First-principles data

Ta2Os5IrB (space group P4/nmm) by r²SCAN => unit cell volume 252.4 Å³, number of formula units Z 2, volume per atom 14.02 Å³
orthorhombic InS by r²SCAN => unit-cell volume (8 atoms) 196.8 Å³
tetragonal Sc3MgRu2 (space group P4/mmm) by r²SCAN => unit-cell volume (Z = 1) 113.4 Å³
galena (PbS) by revTPSS => unit-cell volume 212.2 Å³, number of atoms in the cell 8